DFT results

NiPt2CuGe4 (space group P2/m) by r²SCAN+rVV10 → volume of the conventional unit cell 125.7 Å³, number of formula units Z 1, volume per atom 15.71 Å³
V2GaC (space group #166) by HSE12s → volume of the conventional unit cell (hexagonal axes, 12 atoms) 139.6 Å³